| Compound | Method | d_min (film–substrate) [Å] | Interfacial dipole energy [eV] |
|---|---|---|---|
| hexagonal CrSb(10-11) on a cubic ZnSe2(100) substrate | r²SCAN+rVV10 | 2.39 | -1.05 |
| cubic NiAl(110) on a monoclinic V2Se9(110) substrate | r²SCAN+rVV10 | 2.32 | -0.03 |
| bcc Ta(110) on a tetragonal Sr2TiO4(001) substrate | r²SCAN+rVV10 | 2.00 | 3.71 |
| Pm-3m ScAl3(100) on I-42d AgAlS2(101) | r²SCAN+rVV10 | 2.31 | -0.32 |